SrIrAl₆ in P4/mmm; r2SCAN; N(E_F) with SOC 0.33 per eV per atom
SrPtGa₃ in Cmcm; r2SCAN; density of states at the Fermi energy 0.26 per eV per atom
KIrS2 in R3m; PBEsol (remark: without LO-TO splitting); maximum zone-center phonon frequency (no LO-TO splitting) 345 cm^-1
CsKLi2ZrSe4 in P2, -3% uniaxial strain along [100], other dimensions held; DD-PBE0; calculated direct gap E_g,dir 4.160 eV
Ca₂Ir₂Zn₃ in C2/m; r2SCAN; single-crystal elastic constant C11 97.8 GPa; single-crystal elastic constant C12 35.1 GPa; single-crystal elastic constant C13 37.6 GPa; single-crystal elastic constant C22 155 GPa; single-crystal elastic constant C23 89.2 GPa; single-crystal elastic constant C33 114 GPa
SrCuGe in P2₁3; PET-MAD-S 1.6 (machine-learned potential); formation energy -0.45 eV per atom
Sc₄C₃ in R3̄m; r2SCAN+rVV10; formation energy -0.54 eV per atom
manganese mononitride in C2/m; r2SCAN; cohesive energy (E_coh) 4.57 eV per atom; volumetric mass density 5.43 g/cm^3
K₃Sc(BO₃)₂ in P3̄m1; HSE06; calculated direct gap E_g^dir 4.51 eV; calculated band gap in the presence of spin-orbit coupling 4.51 eV
LuTa₇O₁₉ in P6̄c2, (0001) face; r2SCAN; γ_surf 1.56 J/m^2
BaPb₂ in P3̄m1; HISS; lowest optical phonon frequency at Γ (imaginary shown as negative) 76.48 cm^-1
CoGa₃ (100) [P4₂/mnm] deposited on ScPt (110) [Pm3̄m]; r2SCAN+rVV10; work of separation W_sep 2.44 J/m^2; closest atomic contact across the interface 2.51 Å; V_CPD 0.90 eV
matsubaraite (Sr₄Ti₅Si₄O₂₂) in C2/m, T = 600 K; r2SCAN; 100 × F_cubic/F_harmonic at classical thermal displacements 20; percentage contribution of four-phonon processes to the scattering of heat-carrying phonons 18; off-diagonal contribution to lattice thermal conductivity in percent 43
PdCoO₂ (011̄2) [R3̄m] deposited on LaMg₃ (110) [Fm3̄m]; r2SCAN+rVV10; work of separation W_sep 2.97 J/m^2; closest atomic contact across the interface 1.91 Å; V_CPD 1.38 eV
KHICl in Pm; r2SCAN+rVV10; energy above hull (E_hull) 57 meV atom⁻¹; cohesive energy (E_coh) 2.63 eV per atom; volumetric mass density 2.39 g/cm^3; SOC-corrected formation energy -1.112 eV per atom
ordered Sb₂Se₂.₂₅S₀.₇₅ in P1̄, neutral Se vacancy, under Se-rich conditions, 2i site with fractional coordinates 0.02, 0.31, 0.79; r2SCAN+rVV10; unrelaxed formation energy E_f 2.28 eV; net magnetic moment change Δμ 0.0 μB
CuGa2PSe2 in I-4m2; PET-OMat-S (machine-learned potential); lowest optical phonon frequency at Γ (imaginary shown as negative) 63.42 cm^-1; directionally averaged lattice thermal conductivity κ_L at room temperature 8.150 W/(m K); lattice thermal conductivity perpendicular to the c axis at room temperature 9.433 W/(m K); lattice thermal conductivity (κ_xx + κ_yy + κ_zz)/3 at room temperature with one isotope per element 8.290 W/(m K)
Ca₃AgHf₃F₂₀ in P6₃/m; HSE06; maximum magnitude of the atomic-sphere moment μ(Ag) 0.60 μB
Si₂CN₄ in Aea2, -4.5% biaxial (010) strain at constant perpendicular cell length; PBEsol; calculated direct gap E_g,dir 4.288 eV
Pb₂CdSnSe₄ in P3m1; PBE0; calculated direct gap E_g,dir 2.378 eV
MnW₃(PO₄)₆ in R3; r2SCAN+U shifted to the HSE06 gap; long-wavelength index of refraction 2.00; optical permittivity ε_opt 4.01; refractive index at a wavelength of 589 nm 1.58; long-wavelength birefringence 0.022; Δn at 589 nm 0.094; direct absorption onset at α = 1 μm⁻¹ 1.32 eV
Pd3Pt4In in I4/mmm; r2SCAN; NN Pd–Pt separation 2.78 Å; NN Pd–In separation 2.79 Å
ScSi on GaP(110); r2SCAN; interfacial energy -0.47 J/m^2
magnesium germanium diarsenide in I4̄2d; HSEsol, of the electrons alone, at long wavelengths; optical birefringence 0.115; RI 3.087
Cs₂AuI₄ in P4/mmm; r2SCAN+rVV10; average electron effective mass 1.10 m₀
V₃WRu₂ in Cmmm; r2SCAN; zz component of the W electric-field-gradient tensor in its principal axis system 5.49 ×10²¹ V/m²; asymmetry parameter η of the W EFG tensor 0.03
C₃H₇NO₂ in P1̄; LC-ωPBE; calculated band gap E_g 13.01 eV
terbium orthoarsenate in I4₁/amd; r2SCAN; compression modulus 144 GPa
zirconium trisulphide in P2₁/m, -3% [010] uniaxial strain; HSE06+D3(BJ); lowest optical phonon frequency at Γ (imaginary shown as negative) 87.29 cm^-1
NiPdO in P4/mmm; r2SCAN; total magnetic moment per atom 0.00 μB/atom
rhombohedral LaAlO3 in R-3c, vacancy of La next to a vacancy of O; r2SCAN; E(d = 4.56 Å) − E(nearest pair) for q = -1 (lowest found) 0.19 eV; E(d = 4.64 Å) − E(nearest pair) for q = -1 (lowest found) 0.21 eV; E(d = 4.65 Å) − E(nearest pair) for q = -1 (lowest found) 0.21 eV
Bi₆GeTe₉I₂ in P3̄m1; r2SCAN+rVV10; compression modulus 27 GPa